MgCd2Hg2Se5 (Imm2); DFT-r2SCAN; conventional cell volume (20 atoms): 572.7 Å³
AlBNAs (#160); DFT-PBEsol; conventional cell volume (hexagonal axes, 12 atoms): 148.2 Å³; volume per atom: 12.35 Å³
germanium; SCAN; conventional cell volume: 181.5 Å³; number of atoms in the cell: 8
rocksalt tin telluride; DFT (LDA); conventional cell volume (8 atoms): 241.4 Å³
Zr2Hf2PtSe10 (#156); rev-vdW-DF2; conventional cell volume (15 atoms): 363.7 Å³
Re3Rh5 (#25); DFT-PBEsol; conventional cell volume: 110.8 Å³; number of formula units Z: 1
MnIrZn4 (#71); DFT-PBEsol (remark: not the ground state); conventional cell volume (Z = 2): 160.6 Å³
Ga2B (#15); DFT-r2SCAN; conventional cell volume (144 atoms): 2281 Å³; volume per atom: 15.84 Å³
HfNbO4 (#109); DFT-r2SCAN; conventional cell volume (Z = 4): 295.4 Å³
MoRu (#166); DFT-r2SCAN; conventional cell volume (hexagonal axes): 87.85 Å³; number of formula units Z: 3; volume per atom: 14.64 Å³
β-magnesium arsenide (#164); DFT-PBE; conventional cell volume (Z = 1): 108.0 Å³; volume per atom: 21.59 Å³
KNa2Tl2 (#166); DFT-r2SCAN; conventional cell volume (hexagonal axes): 452.7 Å³; number of atoms in the cell: 15